Calculated properties

Compound & Space group & Case & Method & Remark & Solution energy relative to the elemental solute [eV] \\
\hline
BaIn$_{4}$ & I4/mmm, #139 & dilute limit of Co doping & DFT (r2SCAN) & it replaces In; with a chemical potential of -0.3 eV for the replaced atom & 0.88 \\
Ti$_{2}$AlC MAX phase & - & dilute limit of Co doping & DFT (r2SCAN) & it replaces Al; with a chemical potential of -0.83 eV for the replaced atom & 1.12 \\
In$_{3}$Te & Imma, #74 & dilute limit of Al doping & r2SCAN+rVV10 & it replaces Te; with a chemical potential of -0.88 eV for the replaced atom & 0.46 \\
SrRuO3 & I4/mcm & dilute Cu solute & DFT (r2SCAN) & it replaces Ru; with a chemical potential of -1.12 eV for the replaced atom & -0.56 \\
Ti$_{2}$Ge$_{3}$Si & Pmma, #51 & dilute B substituting for Si (B$_\text{Si}$) & DFT (r2SCAN) & with a chemical potential of -0.27 eV for the replaced atom & 1.06 \\
W2C & P-31m & dilute As solute & DFT (r2SCAN) & it replaces W; with a chemical potential of 0.0 eV for the replaced atom & 3.42 \\
LaNi2Al3 & Cmcm & dilute Ca solute & DFT (r2SCAN) & it replaces La; with a chemical potential of -0.64 eV for the replaced atom & 0.00 \\
MnCu$_{3}$ & Pm$\bar{3}$m, #221 & dilute limit of Sn doping & DFT (r2SCAN) & it replaces Mn; with a chemical potential of -0.18 eV for the replaced atom & -0.06 \\
C54 TiGe$_{2}$ & - & dilute limit of Ru doping & DFT (r2SCAN) & it replaces Ti; with a chemical potential of -1.33 eV for the replaced atom & 0.06 \\
TiW$_{7}$ & P4/mmm, #123 & dilute limit of Pd doping & DFT (r2SCAN) & it replaces W; with a chemical potential of -0.03 eV for the replaced atom & 1.07 \\
TiAl3 & I4/mmm & dilute In solute & DFT (r2SCAN) & it replaces Al; with a chemical potential of -0.34 eV for the replaced atom & 0.36 \\
211 MAX phase V$_{2}$AlC & - & dilute limit of Ru doping & DFT (r2SCAN) & it replaces Al; with a chemical potential of -0.67 eV for the replaced atom & 0.05 \\
orthorhombic Cu2GeSe3 & Imm2 & dilute Hf solute & DFT (r2SCAN) & it replaces Ge; with a chemical potential of 0.0 eV for the replaced atom & -2.41 \\
Ti7VN8 & Fm-3m & dilute O solute on N's site & DFT (r2SCAN) & with a chemical potential of -2.14 eV for the replaced atom & -3.88 \\
SrNiGe$_{3}$ & I4mm, #107 & dilute limit of Sb doping & DFT (r2SCAN) & it replaces Ge; with a chemical potential of -0.12 eV for the replaced atom & 0.03 \\
GaTi3N2 & P63/mmc & dilute O solute on N's site & DFT (r2SCAN) & with a chemical potential of -3.37 eV for the replaced atom & -4.71 \\
NiPdGe & P4/nmm & dilute P solute & DFT (r2SCAN) & it replaces Ge; with a chemical potential of -1.06 eV for the replaced atom & -1.26 \\
L12 Ni3Pt & Pm-3m & dilute Sn solute & DFT (r2SCAN) & it replaces Pt; with a chemical potential of -0.36 eV for the replaced atom & -0.27 \\
CaCo$_{2}$Ge$_{2}$ & I4/mmm, #139 & dilute limit of Hf doping & DFT (r2SCAN) & it replaces Ca; with a chemical potential of -1.58 eV for the replaced atom & -0.80 \\
La$_{3}$HfBi$_{5}$ & P6$_{3}$/mcm, #193 & dilute limit of Al doping & r2SCAN+rVV10 & it replaces Hf; with a chemical potential of -0.98 eV for the replaced atom & 0.74 \\
hexagonal VSi$_{2}$ & - & dilute limit of As doping & DFT (r2SCAN) & it replaces Si; with a chemical potential of -0.29 eV for the replaced atom & 0.36 \\
Hf2Ga & I4/mcm & dilute Cr solute & DFT (r2SCAN) & it replaces Ga; with a chemical potential of -1.4 eV for the replaced atom & 0.68 \\
Sc3In & Pm-3m & dilute As solute & DFT (r2SCAN) & it replaces In; with a chemical potential of -1.46 eV for the replaced atom & -2.14 \\
Ti3AlC & Pm-3m & dilute Fe solute & DFT (r2SCAN) & it replaces Al; with a chemical potential of -0.95 eV for the replaced atom & 0.37 \\